Simulation summary

Task: estimate the r²SCAN result for V₂O₃ (vanadium oxide) in P2/c.
Answer: magnetic moment per formula unit 0.00 μB

Q: What does HSE06+D3 give for Cd(NH₃)₂Br₂ in Cmm2?
A: The magnetic moment per formula unit is 0.00 μB.

Q: What does r2SCAN+rVV10 give for LuMoO₄ (lutetium molybdenum oxide) in C2/c?
A: The magnetic moment per formula unit is 0.00 μB.

Q: What does HSE give for intermetallic Hf₃TaFe₄ in P4/mmm (remark: other calculations of this phase find no net moment)?
A: The magnetic moment per formula unit is 1.35 μB.

Q: What does r2SCAN+U give for ScCr2SbO8 in Cm?
A: The magnetic moment per formula unit is 0.00 μB.

Q: What does HSE give for C15 PuAl₂ (remark: not the ground state)?
A: The magnetic moment per formula unit is 5.86 μB.

Q: What does r²SCAN give for intermetallic CoPd₇ in Fm3̄m?
A: The magnetic moment per formula unit is 4.53 μB.

Q: What does HSE give for LaMnSbO₆ in P312 (remark: other calculations of this phase find no net moment)?
A: The magnetic moment per formula unit is 3.00 μB.

Q: What does r2SCAN+U give for MgNi2SbO6 in R3?
A: The magnetic moment per formula unit is 3.0 μB.

Task: estimate the PBE+U result for Ag₂FeSi₂O₆ in Fdd2 (remark: another spin order may be lower).
Answer: magnetic moment per formula unit 4.00 μB

Task: estimate the r²SCAN result for ThRh₂Ge₂ (thorium rhodium germanide) in I4/mmm.
Answer: magnetic moment per formula unit 0.00 μB

Task: estimate the GGA-PBEsol result for CuHf in Pm-3m (remark: doubtful).
Answer: magnetic moment per formula unit 0.14 μB

Q: What does r²SCAN give for La₂Pt₄ZnSi₃ (lanthanum platinum zinc silicide) in P4̄m2?
A: The magnetic moment per formula unit is 0.00 μB.

Q: What does r²SCAN give for C15 ZrMo₂?
A: The magnetic moment per formula unit is 0.00 μB.

Q: What does r2SCANh give for Ag4CdGe2S7 in Cc?
A: The magnetic moment per formula unit is 0.00 μB.

Task: estimate the r2SCAN+rVV10 result for intermetallic LaBi₂ in Pnnm.
Answer: magnetic moment per formula unit 0.00 μB

Task: estimate the r²SCAN result for Y3Rh2Au3 in P-62m.
Answer: magnetic moment per formula unit 0.00 μB

Task: estimate the r²SCAN result for L21 TaCo₂Sn.
Answer: magnetic moment per formula unit 3.02 μB

Q: What does HSE give for ScCrO₂(OH)₂ in Fdd2?
A: The magnetic moment per formula unit is 0.00 μB.

Q: What does r²SCAN give for Ca3Bi2O8 in I41/a?
A: The magnetic moment per formula unit is 0.00 μB.

Task: estimate the TPSS result for intermetallic Sc₃CoAg₂ in P4/mmm (remark: another spin order may be lower).
Answer: magnetic moment per formula unit 0.54 μB

Q: What does r2SCAN+rVV10 give for Y₅In₂O (yttrium indium oxide) in Pnma (remark: the magnetic order is undecided)?
A: The magnetic moment per formula unit is 0.99 μB.

Task: estimate the r2SCANh result for Ce₃Ga₃Ge₂O₁₀S₃ in P6̄2c.
Answer: magnetic moment per formula unit 3.00 μB

Q: What does r²SCAN give for CsAc₂PtO₅ (cesium actinium platinum oxide) in P4/mbm?
A: The magnetic moment per formula unit is 0.00 μB.